First-principles data

SnPTe$_3$ (Pc)
functional: r²SCAN+rVV10
shear modulus G: 11.8 GPa
E-modulus: 29.8 GPa
Poisson ratio: 0.26
calculated density: 5.62 g/cm3
hydrostatic bulk modulus: 20.5 GPa
universal anisotropic index: 0.64
measured: SnPTe3 (phase not stated): density = 6.18 g/cm³

BaZn (P6$_3$/mmc)
functional: r²SCAN+rVV10
shear modulus G: 5.2 GPa
E-modulus: 13.8 GPa
Poisson ratio: 0.33
calculated density: 4.32 g/cm3
hydrostatic bulk modulus: 11.3 GPa
universal anisotropic index: 1.4

ZrOsSi (P$\bar{6}$2m)
functional: r²SCAN
shear modulus G: 119 GPa
E-modulus: 304 GPa

Y$_6$CoSb$_2$ (P$\bar{6}$2m)
functional: r²SCAN+rVV10
shear modulus G: 32.0 GPa
E-modulus: 82.4 GPa
Poisson ratio: 0.29
calculated density: 5.75 g/cm3
hydrostatic bulk modulus: 64.2 GPa
universal anisotropic index: 0.75

SnN2F2 (Cm)
functional: r²SCAN+rVV10
shear modulus G: 4.5 GPa
E-modulus: 12.0 GPa
Poisson ratio: 0.33
calculated density: 3.21 g/cm3
hydrostatic bulk modulus: 9.4 GPa
universal anisotropic index: 1.3

HfPd4Pt3 (Immm)
functional: r²SCAN
shear modulus G: 79.2 GPa
E-modulus: 211 GPa
Poisson ratio: 0.33
calculated density: 15.9 g/cm3
hydrostatic bulk modulus: 210 GPa
universal anisotropic index: 0.58

χ-phase Ti$_5$Re$_{24}$
functional: r²SCAN
shear modulus G: 99.5 GPa
E-modulus: 271 GPa
Poisson ratio: 0.36
calculated density: 17.7 g/cm3
hydrostatic bulk modulus: 330 GPa
universal anisotropic index: 0.12

HfPt$_6$Sn (P4/mmm)
functional: r²SCAN
shear modulus G: 82.1 GPa
E-modulus: 220 GPa
Poisson ratio: 0.34
calculated density: 18.8 g/cm3
hydrostatic bulk modulus: 230 GPa
universal anisotropic index: 0.25